DFT results

r2SCAN gives Ge2NbO6 [#15] a density of 5.69 g/cm^3, an energy above the lowest-energy combination of other phases of 54 meV atom⁻¹ and a cohesive energy Ec of 5.60 eV/atom. r²SCAN with HSE06 band edges gives the Ti_i defect in pseudobrookite MgTi2O5 (remark: further charges may be stable) a number of unpaired spins in charge state +4 of 0.00 and a number of unpaired spins in charge state +3 of 1. r²SCAN+rVV10 gives barium vanadium selenide (Ba2VSe5) [#8] an electronic density of states at the Fermi level N(EF) of 0.22 per eV per atom. r2SCAN predicts that the Sr-Rh compound SrRh [#194] has a Sr 4d partial density of states at the Fermi level per eV per Sr atom of 0.16 and a Rh 4d partial density of states at the Fermi level per eV per Rh atom of 0.42. r2SCAN gives ScPdZnIn [F-43m] a Pd–In nearest-neighbor distance of 2.83 angstrom, a Sc–Pd nearest-neighbor distance of 2.83 angstrom and a Sc–Zn nearest-neighbor distance of 2.83 angstrom. r2SCAN gives Ca3GeN [#221] a volume-normalised absorption cross-section of a small spherical particle in water over 400–700 nm of 7.7 μm²/μm³ and a volume-normalised absorption cross-section of a small spherical particle in water over 700–1350 nm of 19 μm²/μm³. HSE06, on the structure from r²SCAN+U, of the electrons alone, at long wavelengths gives cobalt tin tantalum oxide (CoSnTa2O8) [#113] a Δn of 0.099 and a refractive index (RI) of 2.132. r2SCAN predicts that the Ca-Eu-Pb compound CaEuPb2 [#123] has a Ca 3d partial density of states at the Fermi level per eV per Ca atom of 0.19, a Eu 5d partial density of states at the Fermi level per eV per Eu atom of 0.23, a Eu 4f partial density of states at the Fermi level per eV per Eu atom of 0.29, a Pb 6s partial density of states at the Fermi level per eV per Pb atom of 0.040 and a Pb 6p partial density of states at the Fermi level per eV per Pb atom of 0.39. PBEsol predicts that the Zn_Ga defect in Y-Ir-Ga compound Y5Ir2Ga [#69] (1 of 4 replaced) has an electronic density of states near the Fermi level (within about 0.4 eV) of 0.913 states/eV per atom. r²SCAN + SOC gives the Ba-Sn compound Ba2Sn [#62] (remark: The undoped crystal's own electrons and holes change the coefficient by 10 μV/K or more up to 10¹⁹ per cm³ at 600 K and up to 10²⁰ at 900 K, and the second set's often at heavier doping and lower temperature too. Those values, of which some even have their sign reversed, hang on the gap, and on giving electrons and holes the same relaxation time. r2SCAN usually makes a gap too narrow. HSE06 gives these bands a gap of 0.38 eV) an intrinsic Seebeck coefficient along the c axis at 300 K of -94 μV K⁻¹ and an intrinsic Seebeck coefficient along the c axis at 600 K of -108 μV K⁻¹. r2SCAN gives the Mn-Pd-Ga compound MnPd5Ga [#123] a normalized volume derivative of the magnetic moment, (V/M)(dM/dV) of 0.24 and a bulk modulus under hydrostatic loading of 150 GPa. r2SCAN predicts that magnesium niobium carbide (MgNb2C) [#166] has a volume of 16.0 Å^3/atom. HSE06 gives the Mn-Al compound MnAl2 [#123] (remark: doubtful) a lowest optical-branch frequency at the BZ center (negative for an imaginary mode) of 154.6 cm^-1. r²SCAN + SOC gives conduction electrons in cesium yttrium zinc selenide (CsYZnSe3) [#63] a Seebeck coefficient at 300 K and a carrier concentration of 1e+18 cm⁻³ of -503 μV K⁻¹, a Seebeck coefficient at 300 K and a carrier concentration of 1e+19 cm⁻³ of -309 μV K⁻¹, a Seebeck coefficient at 300 K and a carrier concentration of 1e+20 cm⁻³ of -138 μV K⁻¹ and a Seebeck coefficient at 300 K and a carrier concentration of 1e+21 cm⁻³ of -38 μV K⁻¹. r²SCAN+U with the gap of HSE06, with independent particles gives iron rhodium oxide (FeRh3O6) [#146] a film extinction coefficient at 365 nm of 1.65 and a film refractive index at 365 nm of 3.77. r2SCAN predicts that Y8Mg2In [C2/m] has an Y 4d partial density of states at the Fermi level per eV per Y atom of 0.95, an In 5s partial density of states at the Fermi level per eV per In atom of 0.018 and an In 5p partial density of states at the Fermi level per eV per In atom of 0.41.